NaPd$_3$Si$_2$ (Imm2) by r²SCAN -> magnetic moment 0.00 μB per formula unit
Sc$_2$ReRu (Fm$\bar{3}$m) by r²SCAN -> magnetic moment 0.00 μB per formula unit
Sr$_3$Si$_4$ (Immm) by r²SCAN -> magnetic moment 0.00 μB per formula unit
Tb$_2$NiN$_2$ (I4/mmm) by r²SCAN (remark: 4f moments left out) -> magnetic moment 0.00 μB per formula unit
Th$_3$Zr$_2$Pt$_5$Sn$_5$ (P3m1) by r²SCAN -> magnetic moment 0.00 μB per formula unit
β-Nb2C (P-31m) by r²SCAN -> magnetic moment 0.00 μB per formula unit
Fe$_5$SiC (Cmcm) by GGA-PBE (remark: another spin order may be lower) -> magnetic moment 9.20 μB per formula unit
Mn$_8$Co$_3$Ni$_3$Pt$_2$ (Pm$\bar{3}$m) by r²SCAN -> magnetic moment 37.04 μB per formula unit